First-principles data

According to PBE+U, BaAgMn2F7 (Imma) has a conventional cell volume of 711.5 Å³ and a number of atoms in the cell of 44.
At the PBE level, BaNdON (P2_1/c) shows a conventional cell volume (16 atoms) of 359.2 Å³.
At the PBEsol level, Ge2ZrTiO6 (P4/mmm) shows a conventional cell volume of 125.8 Å³, a number of atoms in the cell of 10 and a volume per atom of 12.58 Å³.
According to r2SCAN, LiNiBi2 (P-3m1) has a conventional cell volume (Z = 1) of 87.16 Å³ and a volume per atom of 21.79 Å³.
According to PBEsol, V3C (Cmcm) has a conventional cell volume (16 atoms) of 169.5 Å³.
At the SevenNet-l3i5 (machine-learned potential) level, Y2CuPtGa4Al8 (I4/mmm) shows a conventional cell volume (Z = 2) of 584.7 Å³.
At the r2SCAN level, TaW2GeSi5 (C2) shows a conventional cell volume (18 atoms) of 251.1 Å³.
At the PBEsol level, MgZn4O5 (I-4) shows a conventional cell volume of 236.9 Å³ and a number of formula units Z of 2.